At the PET-MAD-S 1.6 (machine-learned potential) level, MoLaRa2O6 (space group #225) shows a lowest zone-center optical phonon frequency (negative if imaginary) of -26.96 1/cm.
According to DFT-PBEsol, Ti3NbCu2 (space group P4/mmm) has a lowest zone-center optical phonon frequency (negative if imaginary) of 101.2 1/cm.
At the DFT-PBEsol level, Pb5SnPt6 (space group #155) (-2.25% biaxial (0001) strain at constant perpendicular cell length) shows a lowest zone-center optical phonon frequency (negative if imaginary) of 52.28 1/cm.
According to DFT-r2SCAN, GaY3Se2 (space group #71) (-1% isotropic strain within the (001) plane) has a lowest zone-center optical phonon frequency (negative if imaginary) of 96.86 1/cm.
At the DFT-PBEsol level, BiHgNaS4 (space group #82) shows a lowest zone-center optical phonon frequency (negative if imaginary) of 29.24 1/cm.
At the MACE-MPA-0 (machine-learned potential) level, PdAg7 (space group Fm-3m) shows a lowest zone-center optical phonon frequency (negative if imaginary) of 66.61 1/cm.
According to DFT (LDA), HfLu2MgO6 (space group #148) has a lowest zone-center optical phonon frequency (negative if imaginary) of 113.9 1/cm.
According to DFT-PBEsol, PdMo8 (space group #139) has a lowest zone-center optical phonon frequency (negative if imaginary) of 80.59 1/cm.
At the DFT-r2SCAN level, full-Heusler Co2MnGe (uniaxial [111] strain of +0.8%) shows a lowest zone-center optical phonon frequency (negative if imaginary) of 214.6 1/cm.
According to SevenNet-0+D3(BJ) (machine-learned potential), ZnIn2ZrN4 (space group I-4) has a lowest zone-center optical phonon frequency (negative if imaginary) of 116.3 1/cm.
At the DFT-r2SCAN level, Ti3ZrHf2N6 (space group #12) shows a lowest zone-center optical phonon frequency (negative if imaginary) of 78.35 1/cm.
At the DFT-PBEsol level, Nb2WTaC4 (space group #156) shows a lowest zone-center optical phonon frequency (negative if imaginary) of 84.25 1/cm, a phonon-limited in-plane resistivity ρab at 300 K of 32.70 μΩ-cm, a c-axis resistivity due to electron-phonon scattering at 300 K of 122.3 μΩ-cm, an e-ph coupling constant of 0.904 and a 300 K electron mean free path of 2.323 nm.
According to PET-MAD-S 1.6 (machine-learned potential), ZnBe2SSe2 (space group #36) has a lowest zone-center optical phonon frequency (negative if imaginary) of 83.53 1/cm.
According to DFT-r2SCAN, AuTa4 (space group #87) (+2% biaxial (110) strain at constant perpendicular cell length) has a lowest zone-center optical phonon frequency (negative if imaginary) of 88.64 1/cm.
At the HISS level, Al4Se3STe2 (space group #5) shows a lowest zone-center optical phonon frequency (negative if imaginary) of -178.8 1/cm.
At the DFT-r2SCAN level, Cu4SSeTe2 (space group #156) (+3% biaxial (10-10) strain at constant perpendicular cell length) shows a lowest zone-center optical phonon frequency (negative if imaginary) of 37.66 1/cm.
At the HISS level, Al3CoPt2Ti3 (space group #189) shows a lowest zone-center optical phonon frequency (negative if imaginary) of 106.9 1/cm.
According to DFT-r2SCAN, AlGa3PAs3 (space group #156) has a lowest zone-center optical phonon frequency (negative if imaginary) of 53.22 1/cm.
At the DFT-r2SCAN level, MoAlGe (space group P3212) shows a lowest zone-center optical phonon frequency (negative if imaginary) of 97.70 1/cm.
At the DFT-HSE06 level, Au2Ta (space group #139) shows a lowest zone-center optical phonon frequency (negative if imaginary) of 119.0 1/cm.
At the SevenNet-l3i5 (machine-learned potential) level, Ga2Ag2LaSr (space group #164) shows a lowest zone-center optical phonon frequency (negative if imaginary) of 66.29 1/cm.
At the DFT-PBEsol level, K2H2Se (space group C2/c) shows a lowest zone-center optical phonon frequency (negative if imaginary) of -98.24 1/cm, a mean clamped-ion dielectric constant of 3.516 and a static refractive index n(0) averaged over directions of 1.875.
At the HSE06+D3(BJ) level, H3BOF4 (space group #2) (at p = 6 GPa) shows a lowest zone-center optical phonon frequency (negative if imaginary) of 102.9 1/cm.
According to MACE-MPA-0 (machine-learned potential), AlNaSe2 (space group #166) has a lowest zone-center optical phonon frequency (negative if imaginary) of 104.2 1/cm.
According to DFT-PBEsol, Ca4PCl5 (space group #12) (uniaxially strained by +2% along [100], zero transverse strain) has a lowest zone-center optical phonon frequency (negative if imaginary) of 56.42 1/cm, a mean clamped-ion dielectric constant of 3.598 and a static refractive index n(0) averaged over directions of 1.897.
At the DFT-PBEsol level, Hg2Cd3S4Te (space group #44) (+3% isotropic strain within the (100) plane) (remark: doubtful: it relaxed to a cell whose proportions differ from the given one's by over 8%) shows a lowest zone-center optical phonon frequency (negative if imaginary) of 19.41 1/cm.
According to DFT-PBEsol, Mo4C2SiGe (space group #187) has a lowest zone-center optical phonon frequency (negative if imaginary) of 78.45 1/cm.
According to DFT-r2SCAN, ordered Rb0.5K0.5O3 (space group #12) has a lowest zone-center optical phonon frequency (negative if imaginary) of 45.50 1/cm.
According to DFT-HSE06, In2Tl3Cl2Br3 (space group #8) (-1.2% isotropic strain within the (001) plane) has a lowest zone-center optical phonon frequency (negative if imaginary) of 24.68 1/cm.
According to rVV10, C3IN (space group P21/m) (at 1.5 GPa) has a lowest zone-center optical phonon frequency (negative if imaginary) of 45.54 1/cm.
At the PET-OMAD-S (machine-learned potential) level, HgZn4S4Se (space group R3m) shows a lowest zone-center optical phonon frequency (negative if imaginary) of 17.80 1/cm.
According to PET-MAD-S 1.6 (machine-learned potential), HfTiNb8 (space group Cmmm) has a lowest zone-center optical phonon frequency (negative if imaginary) of 29.43 1/cm.